First-principles data

TmAgTe2 (P-3m1)
functional: r²SCAN+rVV10
unit cell volume: 110.6 Å³
number of atoms in the cell: 4

Cd$_{3}$BiNAs$_{2}$ (P$\bar{6}$m2, no. 187)
functional: r²SCAN
cell volume V (Z = 1): 185.5 Å³
volume per atom: 26.49 Å³

Ho2Be2GeO7 (P-421m)
functional: r²SCAN
conventional cell volume (Z = 2): 257.8 Å³

CaSnF$_{6}$ (calcium tin fluoride) (R$\bar{3}$, no. 148)
functional: r²SCAN
cell volume (hexagonal axes): 409.4 Å³
number of atoms in the cell: 24

Ba$_{2}$HfPbO$_{6}$ (barium hafnium lead oxide) (P4/mmm, no. 123)
functional: PW91
volume of the conventional unit cell (Z = 1): 157.0 Å³
volume per atom: 15.70 Å³

Al$_{6}$N$_{5}$Sb (P3m1, no. 156)
functional: GGA-PBEsol
unit cell volume: 154.0 Å³
number of formula units Z: 1

Hf$_{2}$Zr$_{3}$Ti$_{5}$Zn$_{10}$ intermetallic (I4mm, no. 107)
functional: r²SCAN+rVV10
cell volume (40 atoms): 659.7 Å³

MgZn$_{3}$Zr$_{4}$Rh$_{4}$ intermetallic (I4mm, no. 107)
functional: r²SCAN
volume of the conventional unit cell: 400.1 Å³
number of formula units Z: 2
volume per atom: 16.67 Å³

ZnTeO$_{4}$ (P2/c, no. 13)
functional: GGA-PBEsol
conventional cell volume: 134.7 Å³
number of formula units Z: 2

DyInCu$_{3}$Au intermetallic (R3m, no. 160)
functional: MACE-MPA-0 (machine-learned potential)
cell volume V (hexagonal axes): 305.9 Å³
number of formula units Z: 3

Mo$_{2}$FeB$_{2}$ (molybdenum iron boride) (Immm, no. 71)
functional: r²SCAN
volume of the unit cell: 103.6 Å³
number of formula units Z: 2

BaSr$_{3}$In$_{2}$ intermetallic (Pmc2$_{1}$, no. 26)
functional: r²SCAN
volume of the conventional unit cell: 493.2 Å³
number of formula units Z: 2

CdSiN$_{2}$ (Pna2$_{1}$, no. 33)
functional: r²SCAN
unit cell volume: 189.6 Å³
number of atoms in the cell: 16

LiScSe$_{2}$ (lithium scandium selenide) (Fd$\bar{3}$m, no. 227)
functional: r²SCAN+rVV10
volume of the conventional unit cell: 1297 Å³
number of formula units Z: 16

SnGe (tin germanide) (C2/m, no. 12)
functional: PET-OMat-S (machine-learned potential)
unit cell volume: 383.0 Å³
number of formula units Z: 8

CsYbO$_{2}$ (cesium ytterbium oxide) (R$\bar{3}$m, no. 166)
functional: GGA-PBEsol
unit cell volume (hexagonal axes): 206.7 Å³
number of atoms in the cell: 12

cubic antiperovskite Ca3GeO (Pm-3m)
functional: SOGGA11
volume of the conventional unit cell (5 atoms): 112.4 Å³
volume per atom: 22.48 Å³

Fe$_{2}$Co intermetallic (I4/mmm, no. 139)
functional: GGA-PBEsol
unit cell volume: 66.29 Å³
number of formula units Z: 2
volume per atom: 11.05 Å³

VPt$_{3}$Zn$_{2}$ intermetallic (P4/mmm, no. 123)
functional: r²SCAN
unit cell volume (6 atoms): 85.62 Å³
volume per atom: 14.27 Å³

InP (indium phosphide) (R$\bar{3}$m, no. 166)
functional: rVV10
cell volume (hexagonal axes): 322.9 Å³
number of formula units Z: 6
volume per atom: 26.91 Å³

PdCuZn$_{4}$ intermetallic (C2/m, no. 12)
functional: r²SCAN
conventional cell volume (12 atoms): 161.5 Å³
volume per atom: 13.46 Å³

Cs$_{2}$CuFeCl$_{6}$ (cesium copper iron chloride) (I4/mmm, no. 139)
functional: r²SCAN+U+rVV10
unit cell volume (20 atoms): 494.8 Å³

ordered Ga$_{0.875}$Al$_{0.125}$N (P3m1, no. 156)
functional: GGA-PBEsol
unit-cell volume (16 atoms): 180.0 Å³

Hf$_{2}$Ru intermetallic (I4/mmm, no. 139)
functional: PET-OMAD-S (machine-learned potential)
volume of the conventional unit cell: 108.5 Å³
number of formula units Z: 2

Ta$_{2}$WAl intermetallic (P4/mmm, no. 123)
functional: OFR2
unit-cell volume (4 atoms): 66.35 Å³

Ag2CdPbO4 (P2/m)
functional: BEEF-vdW
unit cell volume (8 atoms): 120.2 Å³

TbNiZn intermetallic (P$\bar{6}$2m, no. 189)
functional: r²SCAN
cell volume V: 158.0 Å³
number of formula units Z: 3

ScTiVH$_{7}$ (scandium titanium vanadium hydride) (Cmcm, no. 63)
functional: r²SCAN
cell volume V: 275.2 Å³
number of atoms in the cell: 40

MgZn$_{5}$ intermetallic (R32, no. 155)
functional: HISS
conventional cell volume (hexagonal axes): 283.7 Å³
number of atoms in the cell: 18

Ho$_{3}$(SeO$_{3}$)$_{4}$F (P6$_{3}$mc, no. 186)
functional: r²SCAN
unit cell volume (40 atoms): 620.4 Å³
volume per atom: 15.51 Å³

ZnCdO$_{2}$ (zinc cadmium oxide) (P4/mmm, no. 123)
functional: PET-OMAD-S (machine-learned potential)
unit cell volume: 46.15 Å³
number of formula units Z: 1

Ta$_{2}$Be$_{3}$ intermetallic (P$\bar{3}$m1, no. 164)
functional: r²SCAN
unit cell volume (Z = 5): 306.8 Å³
volume per atom: 12.27 Å³